Simulation summary

| compound | functional | mean coefficient of linear thermal expansion at T = 300 K [ppm/°C] | mean Gruneisen parameter ⟨γ⟩ (300 K) | constant-pressure heat capacity at 300 K [J/(mol K)] | S_298.15 [J/(mol K)] |
|---|---|---|---|---|---|
| pyrite-type MgO$_2$ | PET-OMAD-S (machine-learned potential) | 8.712 | 1.089 | 54.72 | 43.35 |